Computed values

Ag2CuAlSe4 in I-4 by PBEsol+DMFT → electronic heat capacity coefficient γ 17.792 mJ/(mol K²)
RuZrTaN2 in R3m by PBEsol+DMFT → electronic heat capacity coefficient γ 7.970 mJ/(mol K²)
NbNiAs in Pnma, orthorhombic, (1 0 0) facet, 6.2-Å-thick slab by PBEsol+DMFT → electronic heat capacity coefficient γ 6.780 mJ/(mol K²)
ScHfAl₄ in F4̄3m, cubic by r2SCAN → energy above hull 6 meV/atom, cohesive energy 4.64 eV/atom, states at Fermi level 0.30 per eV per atom, unenhanced Sommerfeld coefficient 4.26 mJ/(mol K²), density 5.25 g/cm³, formation energy with spin-orbit coupling -0.515 eV/atom
Ca₂Sn₃O₈ in C2/m, monoclinic by r2SCAN → isochoric heat capacity (50 K) 31 J/(mol K), isochoric heat capacity (100 K) 95 J/(mol K), isochoric heat capacity (200 K) 196 J/(mol K), isochoric heat capacity (298 K) 250 J/(mol K), isochoric heat capacity (600 K) 302 J/(mol K), isochoric heat capacity (1000 K) 316 J/(mol K)
inverse perovskite Dy₃InN by r2SCAN → vibrational entropy (50 K) 25.0 J/(mol K), vibrational entropy (100 K) 72.5 J/(mol K), vibrational entropy (200 K) 139.0 J/(mol K), vibrational entropy (298 K) 184.0 J/(mol K), vibrational entropy (600 K) 267.5 J/(mol K), vibrational entropy (1000 K) 330.5 J/(mol K)
NbNi12Sn3 in P4/mmm by r2SCAN → energy above hull 0.0 meV/atom, cohesive energy 4.68 eV/atom, states at Fermi level 0.23 per eV per atom, unenhanced Sommerfeld coefficient 8.6 mJ/(mol K²), density 9.64 g/cm³, formation energy with spin-orbit coupling -0.173 eV/atom
Co₅Al in P6̄2m, hexagonal, (101̄0) facet, 3.7-Å-thick slab by PBEsol+DMFT → electronic heat capacity coefficient γ 177.18 mJ/(mol K²)